DFT results

formula	space group	system	method	result
thallium monosulfide	R-3m, rhombohedral	-	r2SCAN+rVV10	product of resistivity and electron mean free path along the least favourable axis 294 ×10⁻¹⁶ Ω m²
Fm-3m CaSe(100) on Fm-3m CaS(100)	-	-	r2SCAN+rVV10	work of separation 1.16 J m⁻²; shortest film–substrate distance 2.87 Å; dipole potential step across the interface 0.341 eV
Co4SrO8 (001)	C2/m, monoclinic	outermost layer a half layer of Sr, subsurface 4 O	r2SCAN+U	calculated E_gap at the surface 1.30 eV
BiZnBa2P	P2_1/m, monoclinic	300 K	r2SCAN+rVV10	phonon thermal conductivity (κph) 1.6 W/(m K); lattice thermal conductivity κ_pure of isotopically pure material 1.6 W/(m K); lattice thermal conductivity κL for 100 nm grains 1.1 W/(m K); lattice heat diffusivity 1.4 mm²/s; constant-volume heat capacity 1.16 MJ/(m³ K); heat-capacity-weighted anharmonic phonon linewidth as a percentage of frequency 1.7
SnCaBa	P4/nmm, tetragonal	-	DFT-r2SCAN	magnitude of CQ(Ca) 0.561 MHz; highest-frequency Ca NQR line 0.120 MHz; electric field gradient Vzz at Sn 3.07 ×10²¹ V/m²; asymmetry parameter η of the Sn EFG tensor 0.00
SrBi2O4(100) on a BeS(110) substrate	-	-	r2SCAN+rVV10	work of separation 0.45 J m⁻²; shortest film–substrate distance 1.56 Å; dipole potential step across the interface -2.43 eV
Ca4Al2N	I41/amd	-	DFT-r2SCAN	bulk modulus B 49 GPa
CaMnTeO6	P312	-	r2SCAN+U	me* in the ab plane 7.4 m_e; me*[001] 6.2 m_e
Ti3B4(001) on a Cu(111) substrate, coincidence cell 2	-	-	r2SCAN+rVV10	work of separation 3.24 J m⁻²; shortest film–substrate distance 2.47 Å; contact potential difference Φ(Ti3B4) − Φ(Cu) -0.921 eV
NbTi7C4	R3m, rhombohedral	-	DFT-r2SCAN	ρ 4.895 g/cm3; nearest-neighbor distance averaged over all atoms 2.104 Å; lattice parameter a 6.122 Å; lattice constant c 14.93 Å; avg. NN distance at the Nb site (3 neighbors) 2.158 Å
Bi2ErO4Br	P4/mmm, tetragonal	-	DFT-r2SCAN	pressure coefficient dω/dp of the highest optical phonon 4.5 cm-1/GPa; mode Grüneisen parameter γ of the highest optical phonon 0.55; minimum mode Grüneisen parameter γ_min (ω ≥ 50 cm-1) 0.33; bulk modulus 68 GPa
Li4GeO4	Cmcm	-	DFT-r2SCAN	r²SCAN fraction of the positive part of CTE(300 K) compensated by modes with γi < 0 0.00 %; r2SCAN full-QHA average linear CTE at 300 K 15.3 ×10⁻⁶ K⁻¹; Eα² at 300 K (Young's modulus E, mean linear CTE α from r2SCAN) 28.3 J/(m³ K²)